Calculated properties

* NaLi3O4 (P-1), P-1 order with 56% unlike pairs: DFT-r2SCAN (remark: doubtful: the cells may differ in a second way, such as a distortion that only some of them made, so their differences needn't come from the stated change) energy relative to the Cm order -38.97 meV/atom